DFT results

Compound, Symmetry, Theory, K0 [GPa]
Ca4 Sb1 Si1, No. 123, r²SCAN, 39